DFT results

When a (101̄1)-oriented surface of ordered Zr₀.₅Ti₀.₅N [No. 194] is calculated with r2SCAN, the vacuum work function is 3.46 eV.

When a (213̄0)-oriented surface of Sn₄Cu₈Ca₃ [No. 186] is calculated with r2SCAN, the vacuum work function is 3.28 eV.